When HgSnSe [Cmme] is calculated with r2SCAN+rVV10, the N(EF) including spin-orbit coupling is 0.13 per eV per atom. We ran r²SCAN on Hf4Cr4Si7 [I4/mmm] and found that its N(EF) including spin-orbit coupling is 0.48 per eV per atom and its cohesion energy calculated with SO coupling is 5.26 eV atom⁻¹. When Ni2Au3Zn4 [C2/m] is calculated with r²SCAN, the N(EF) including spin-orbit coupling is 0.32 per eV per atom. When Ba2BiZrO6 [P-1] is calculated with r²SCAN, the N(EF) including spin-orbit coupling is 0.25 per eV per atom. When Pd3Au3Ga2 [P-62m] is calculated with r²SCAN, the N(EF) including spin-orbit coupling is 0.48 per eV per atom. We ran r2SCAN+U on Sr2Mn2CmO7 [I4mm] and found that its N(EF) including spin-orbit coupling is 0.08 per eV per atom. We ran r²SCAN on MnSnSb [Fmmm] and found that its N(EF) including spin-orbit coupling is 0.49 per eV per atom. We ran r²SCAN on Sr2IrPtAl4 [Amm2] and found that its N(EF) including spin-orbit coupling is 0.45 per eV per atom. When Ba3PaTi2O9 [P-3m1] is calculated with r²SCAN, the N(EF) including spin-orbit coupling is 0.24 per eV per atom. When HfCoRhSn [F-43m] is calculated with r²SCAN, the N(EF) including spin-orbit coupling is 0.15 per eV per atom. We ran r²SCAN on CaHfPd2 [P4/mmm] and found that its N(EF) including spin-orbit coupling is 0.57 per eV per atom. When Mg2Pt5CuB2 [P4/mbm] is calculated with r²SCAN, the N(EF) including spin-orbit coupling is 0.17 per eV per atom and the cohesion energy calculated with SO coupling is 5.08 eV atom⁻¹.